DFT results

1. BaLaCoO<sub>4</sub> (space group Cm): r2SCAN+U reflectivity for light of wavelength 450 nm 12 %, reflectivity for light of wavelength 550 nm 13 %, reflectivity for light of wavelength 633 nm 12 %, reflectivity for light of wavelength 650 nm 11 %
2. WCrIr<sub>6</sub> (space group P-6m2): r²SCAN reflectivity for light of wavelength 450 nm 62 %, reflectivity for light of wavelength 550 nm 60 %, reflectivity for light of wavelength 633 nm 58 %, reflectivity for light of wavelength 650 nm 58 %
3. Y2Cu7In3 (space group P2/m): r²SCAN reflectivity for light of wavelength 450 nm 48 %, reflectivity for light of wavelength 550 nm 44 %, reflectivity for light of wavelength 633 nm 57 %, reflectivity for light of wavelength 650 nm 59 %
4. CaIrGaSn (space group Amm2): r²SCAN reflectivity for light of wavelength 450 nm 42 %, reflectivity for light of wavelength 550 nm 45 %, reflectivity for light of wavelength 633 nm 54 %, reflectivity for light of wavelength 650 nm 55 %
5. NiPtP (space group Pmn21): r²SCAN reflectivity for light of wavelength 450 nm 49 %, reflectivity for light of wavelength 550 nm 48 %, reflectivity for light of wavelength 633 nm 51 %, reflectivity for light of wavelength 650 nm 51 %
6. Sc<sub>4</sub>RuInGa<sub>2</sub> (space group R-3m): r²SCAN reflectivity for light of wavelength 450 nm 52 %, reflectivity for light of wavelength 550 nm 47 %, reflectivity for light of wavelength 633 nm 47 %, reflectivity for light of wavelength 650 nm 49 %
7. Ag<sub>7</sub>Ga<sub>3</sub> (space group C2/m): r²SCAN reflectivity for light of wavelength 450 nm 74 %, reflectivity for light of wavelength 550 nm 80 %, reflectivity for light of wavelength 633 nm 82 %, reflectivity for light of wavelength 650 nm 82 %
8. CoNi (space group P4/nmm): r²SCAN reflectivity for light of wavelength 450 nm 66 %, reflectivity for light of wavelength 550 nm 64 %, reflectivity for light of wavelength 633 nm 65 %, reflectivity for light of wavelength 650 nm 66 %
9. AgSn<sub>2</sub>SbTe<sub>4</sub> (space group P2/m): r2SCAN+rVV10 reflectivity for light of wavelength 450 nm 66 %, reflectivity for light of wavelength 550 nm 61 %, reflectivity for light of wavelength 633 nm 67 %, reflectivity for light of wavelength 650 nm 68 %
10. ScCu<sub>4</sub>ZnAl<sub>2</sub> (space group R-3m): r²SCAN reflectivity for light of wavelength 450 nm 53 %, reflectivity for light of wavelength 550 nm 52 %, reflectivity for light of wavelength 633 nm 57 %, reflectivity for light of wavelength 650 nm 57 %